Calculated properties

Task: estimate the PBEsol+DMFT result for TiSe2Cl2 (space group P-1).
Answer: largest lasting moment of a d shell in the paramagnet 0.032 μB and largest instantaneous moment of a d shell 1.398 μB

Q: What does r2SCAN+U give for FeInHf2O6 (space group P2_1/c)?
A: The largest atomic moment is 3.26 μB, the magnetisation is 0.00 T and the lead of parallel spins over the best other order is -38 meV per magnetic atom.

Task: estimate the DFT (r2SCAN) result for SrCu3Si (space group Imma).
Answer: interband ε2 (3 eV) 10 and interband ε2 (5 eV) 4.8

Task: estimate the DFT (LDA) result for Na2TaBiSe6 (space group R-3).
Answer: density of states within about 0.2 eV of the Fermi level 0.648 states/eV per atom